Simulation summary

DFT-r2SCAN run on BeCdHgSe3 in P3m1, trigonal finished: cell volume V (Z = 1) = 150.5 Å³
rev-vdW-DF2 run on InPd in P6_3/mmc, hexagonal finished: cell volume V (Z = 2) = 83.18 Å³, volume per atom = 20.79 Å³
DFT-PBE run on CsMn2AsS in I4mm finished: cell volume V = 245.2 Å³, number of atoms in the cell = 10, volume per atom = 24.52 Å³
revTPSS run on MnP-type IrSi in Pnma finished: cell volume V = 110.8 Å³, number of atoms in the cell = 8, volume per atom = 13.85 Å³
DFT-PBEsol run on ZrSi3O8 in C2, monoclinic finished: cell volume V = 427.4 Å³, number of formula units Z = 2
DFT-HSE06 run on Ba4Hf3O10 in I4/mmm, tetragonal finished: cell volume V (34 atoms) = 524.6 Å³
DFT-r2SCAN run on Ta2AuBe3 in P6_3/mmc, hexagonal finished: cell volume V = 153.5 Å³, number of atoms in the cell = 12, volume per atom = 12.79 Å³
DFT-PBE run on Mg5HgSe2Te4 in P3m1, trigonal finished: cell volume V (Z = 1) = 386.4 Å³
DFT-HSE06 run on Bi2Pd in C2/m finished: cell volume V = 147.9 Å³, number of atoms in the cell = 6
r²SCAN+rVV10 run on K2CaNpTe4 in P2/m, monoclinic finished: cell volume V (Z = 1) = 287.4 Å³
DFT-PBEsol run on hexagonal diamond Si in P63/mmc finished: cell volume V = 80.20 Å³, number of atoms in the cell = 4
MACE-MPA-0 (machine-learned potential) run on Lu4Co2Sn5 in C2/m, monoclinic finished: cell volume V (22 atoms) = 492.3 Å³
DFT-PBEsol run on RuSi in P6_3/mmc, hexagonal finished: cell volume V (Z = 2) = 56.58 Å³
DFT-r2SCAN run on SrCd3C4N8 in R-3m, rhombohedral finished: cell volume V (hexagonal axes, Z = 3) = 678.3 Å³
DFT-r2SCAN run on HfV3Ga2N2 in P3m1 finished: cell volume V = 100.2 Å³, number of formula units Z = 1
DFT-PBE run on fluorite-type SrF2 finished: cell volume V = 200.8 Å³, number of atoms in the cell = 12
PET-OMAD-S (machine-learned potential) run on ordered Sr4Te1.5Se1.5 in C2/m, monoclinic finished: cell volume V (28 atoms) = 1030 Å³, volume per atom = 36.78 Å³
DFT-r2SCAN run on MgHg2SSe2 in Cm, monoclinic finished: cell volume V = 326.7 Å³, number of atoms in the cell = 12
DFT-r2SCAN run on Ti2Ni2Au in P4/mbm, tetragonal finished: cell volume V = 139.3 Å³, number of atoms in the cell = 10
DFT-PBEsol run on TaRuCo2 in P4/mmm, tetragonal finished: cell volume V (Z = 1) = 50.12 Å³
vdW-DF3-opt2 run on NdN in Fm-3m, cubic finished: cell volume V = 135.2 Å³, number of formula units Z = 4
DFT-HSE06 run on HgGaF4 in P-1, triclinic finished: cell volume V (Z = 2) = 202.4 Å³
DFT-PBEsol run on LiPdAl2 in Fm-3m, cubic finished: cell volume V = 221.1 Å³, number of formula units Z = 4, volume per atom = 13.82 Å³
r²SCAN+U run on FePO4·H2O in C2/c, monoclinic finished: cell volume V (36 atoms) = 351.0 Å³, volume per atom = 9.750 Å³
DFT-r2SCAN run on Rb2Tl4TaNbSe8 in P-42m finished: cell volume V (16 atoms) = 528.3 Å³
PBE+D3(BJ) run on WS2 in P6_3/mmc, hexagonal finished: cell volume V = 104.6 Å³, number of atoms in the cell = 6
r²SCAN+rVV10 run on YBiCl6 in R3 finished: cell volume V (hexagonal axes, 24 atoms) = 729.4 Å³
r²SCAN+U run on KNiCoF6 in P4/nmm, tetragonal finished: cell volume V (Z = 2) = 242.5 Å³
PBE+D3(BJ) run on W2S3Se in Pmc21 finished: cell volume V = 216.2 Å³, number of formula units Z = 2
r²SCAN+D3(BJ) run on Bi2OS2 in P4/nmm finished: cell volume V = 216.5 Å³, number of formula units Z = 2
DFT-r2SCAN run on Ta7TiAu4 in I4mm, tetragonal finished: cell volume V = 422.3 Å³, number of formula units Z = 2
DFT-r2SCAN run on Na4Sc3InSi8O24 in P2, monoclinic finished: cell volume V = 458.4 Å³, number of formula units Z = 1, volume per atom = 11.46 Å³